We ran DFT (r2SCAN) on orthorhombic Zn3HgSe4 [Pmm2] and found that its volume of the unit cell is 194.1 Å³ and its number of formula units Z is 1.
We ran HISS on monoclinic Cd3Hg3Se2S4 [Cm] and found that its unit cell volume is 632.2 Å³ and its number of atoms in the cell is 24.
When tetragonal ordered MgTe0.25Se0.5S0.25 [P-4m2] is calculated with DFT (r2SCAN), the unit cell volume (8 atoms) is 216.0 Å³.
When tetragonal Sr2CdO3 [I4/mmm] is calculated with DFT (r2SCAN), the cell volume V is 191.0 Å³ and the number of formula units Z is 2.
When GeSSe [P1] is calculated with DFT (PBEsol), the cell volume V is 302.8 Å³ and the number of formula units Z is 4.
We ran PBE+U on orthorhombic Na3Mn2O4 [Fddd] and found that its conventional cell volume (Z = 8) is 1046 Å³.
We ran optB88-vdW on Li2ZnSnSTe3 [Cm] and found that its volume of the conventional unit cell (16 atoms) is 461.5 Å³.
We ran PET-OMAD-S (machine-learned potential) on NaLaAg2Zn2 [Cm] and found that its conventional cell volume (12 atoms) is 257.1 Å³ and its volume per atom is 21.43 Å³.
We ran DFT (PBEsol) on tetragonal MgZr6Al [P4/mmm] and found that its unit cell volume (8 atoms) is 167.4 Å³.
When hexagonal MoAlB4 [P6/mmm] is calculated with DFT (PBEsol), the volume of the conventional unit cell (Z = 1) is 51.19 Å³.
We ran vdW-DF2 on YCl3 [C2/m] and found that its volume of the unit cell is 509.9 Å³ and its number of atoms in the cell is 16.
When MgTa2O6 [C2/m] is calculated with DFT (r2SCAN), the conventional cell volume (Z = 2) is 222.5 Å³ and the volume per atom is 12.36 Å³.
When Mo3Rh2Ni [P-6m2] is calculated with DFT (r2SCAN), the conventional cell volume (Z = 1) is 84.63 Å³.
We ran PET-OMat-S (machine-learned potential) on Mg4RhNi2Ag [R-3m] and found that its cell volume V (hexagonal axes, 24 atoms) is 369.2 Å³ and its volume per atom is 15.39 Å³.
We ran vdW-DF3-opt2 on trigonal PbGeTe3 [P-31m] and found that its volume of the conventional unit cell (Z = 2) is 323.3 Å³.
We ran hybrid DFT (HSE06) on monoclinic KOH [P2_1/c] and found that its unit-cell volume is 168.6 Å³ and its number of atoms in the cell is 12.
When Ca4Ni2CuC5 [C2/m] is calculated with DFT (r2SCAN), the volume of the unit cell is 379.0 Å³ and the number of formula units Z is 2.
We ran DFT (r2SCAN) on triclinic ordered NaCd0.5Zn1.5Al0.5Ga0.5S4 [P1] and found that its unit cell volume (16 atoms) is 352.0 Å³.
When tetragonal LaPtGaN [P4/nmm] is calculated with DFT (r2SCAN), the unit cell volume is 141.2 Å³ and the number of atoms in the cell is 8.
When orthorhombic WMo3S8 [Pmm2] is calculated with GFN1-xTB (tight binding) (remark: doubtful: it relaxed to a cell whose proportions differ from the given one's by over 8%), the cell volume is 210.9 Å³ and the number of formula units Z is 1.
When Sc2MgGa [Fm-3m] is calculated with PET-OMat-S (machine-learned potential), the volume of the unit cell is 326.6 Å³ and the number of formula units Z is 4.
We ran PET-OMAD-S (machine-learned potential) on rhombohedral Li4SrAs2 [R-3m] and found that its cell volume V (hexagonal axes) is 393.6 Å³ and its number of formula units Z is 3.
When tetragonal ZnCo2MnO4 [I-42m] is calculated with r²SCAN+U, the volume of the unit cell (16 atoms) is 194.9 Å³.
We ran rVV10 on tetragonal Sc2OS2 [P4/nmm] and found that its unit cell volume is 175.9 Å³ and its number of atoms in the cell is 10.
When IrRhPt10 [C2/m] is calculated with PET-OMAD-S (machine-learned potential), the unit-cell volume is 354.9 Å³, the number of formula units Z is 2 and the volume per atom is 14.79 Å³.
We ran DFT (r2SCAN) on tetragonal AgGa2AsSe2 [I-4m2] and found that its unit cell volume (12 atoms) is 290.7 Å³ and its volume per atom is 24.22 Å³.
We ran optPBE-vdW on MgZrPd2 [P63/mmc] and found that its cell volume (8 atoms) is 146.3 Å³ and its volume per atom is 18.29 Å³.
We ran DFT (r2SCAN) on Co2TiSi [Fm-3m] and found that its unit-cell volume is 186.6 Å³ and its number of formula units Z is 4.
We ran r²SCAN+rVV10 on tetragonal BaIn2Al2 [I4/mmm] and found that its unit cell volume (Z = 2) is 262.6 Å³.
When ilmenite-type ZnSiO3 [R-3] is calculated with hybrid DFT (HSE06), the volume of the conventional unit cell (hexagonal axes) is 270.1 Å³ and the number of atoms in the cell is 30.
When cubic Mg2Ge is calculated with DFT (PBEsol), the unit cell volume (12 atoms) is 257.1 Å³.
We ran DFT (r2SCAN) on rhombohedral KLi2Sb [R3m] and found that its unit cell volume (hexagonal axes, 12 atoms) is 365.5 Å³.